WSTe (space group No. 160); LDA; cell volume (hexagonal axes, 9 atoms): 183.2 Å³